DFT results

At the r2SCAN level, Mg3ZnSi2S8 [R-3m] shows a unit cell volume (hexagonal axes) of 778.3 Å³ and a number of formula units Z of 3.

At the r2SCAN+SOC level, Mo6TaTi [Amm2, No. 38] shows a unit cell volume (16 atoms) of 253.5 Å³.

At the r2SCAN+rVV10 level, AlPO4 [I-4, No. 82] shows a unit cell volume of 177.1 Å³, a number of atoms in the cell of 12 and a volume per atom of 14.76 Å³.

At the r2SCAN level, CrLiCsO4 [F-43m, No. 216] shows a unit cell volume (28 atoms) of 534.4 Å³ and a volume per atom of 19.09 Å³.

According to N12, EuVNiAs2 [I-4m2] has a unit cell volume (Z = 2) of 173.6 Å³ and a volume per atom of 17.36 Å³.

At the MACE-MPA-0 (machine-learned potential) level, Al7Ag5 [Amm2, No. 38] shows a unit cell volume (24 atoms) of 401.9 Å³ and a volume per atom of 16.75 Å³.

At the PET-OMAD-S (machine-learned potential) level, HT-CoLiO2 shows a unit cell volume (hexagonal axes) of 94.68 Å³, a number of atoms in the cell of 12 and a volume per atom of 7.890 Å³.

According to PBE+D3(BJ), AuInSb2 [P3m1, No. 156] has a unit cell volume (Z = 1) of 127.1 Å³.

According to r2SCAN+rVV10, RaNa2Cl4 [Cmcm, No. 63] has a unit cell volume (Z = 4) of 740.3 Å³.

According to PBEsol, PbSrO3 [P3m1, No. 156] has a unit cell volume (5 atoms) of 74.01 Å³.

At the r2SCAN+rVV10 level, δ-Al3Pd2 shows a unit cell volume of 78.97 Å³, a number of formula units Z of 1 and a volume per atom of 15.79 Å³.

At the PBE level, Al3Ga3Ni2Pt2 [Pm, No. 6] shows a unit cell volume of 153.4 Å³ and a number of formula units Z of 1.

According to r2SCAN, NiDyGe [Pnma, No. 62] has a unit cell volume of 209.5 Å³, a number of atoms in the cell of 12 and a volume per atom of 17.46 Å³.

According to HSE06, zeta-Nb2O5 has a unit cell volume of 336.8 Å³ and a number of formula units Z of 4.

At the SevenNet-0+D3(BJ) (machine-learned potential) level, Zn2Hg2SeTe3 [P3m1, No. 156] shows a unit cell volume of 241.1 Å³ and a number of formula units Z of 1.

According to r2SCAN, AlCu2Ba [Pmmn, No. 59] has a unit cell volume (8 atoms) of 184.8 Å³.

According to PET-OMat-S (machine-learned potential), D019 Co3Mo has a unit cell volume of 91.49 Å³ and a number of atoms in the cell of 8.

According to PET-OMat-S (machine-learned potential), Ge4SSe2Te [Pmmm, No. 47] has a unit cell volume of 185.5 Å³ and a number of atoms in the cell of 8.

At the HISS level, BaZnSi [P63/mmc] shows a unit cell volume (6 atoms) of 161.8 Å³ and a volume per atom of 26.97 Å³.

At the HSE06 level, Rh3Zn2Sb [P-3m1] shows a unit cell volume (6 atoms) of 86.67 Å³.

According to PBEsol, In3AlP4 [P3m1] has a unit cell volume (8 atoms) of 192.6 Å³.

According to PBE, VAgK2S4 [Fddd, No. 70] has a unit cell volume (Z = 8) of 1752 Å³ and a volume per atom of 27.37 Å³.

At the EAM (force field) level, Au3Zr2Mg [P4/mmm, No. 123] (remark: doubtful: it relaxed to a cell whose proportions differ from the given one's by over 8%) shows a unit cell volume of 123.5 Å³, a number of atoms in the cell of 6 and a volume per atom of 20.58 Å³.

At the r2SCAN level, Y3InC3 [Pmma] shows a unit cell volume (Z = 2) of 261.9 Å³.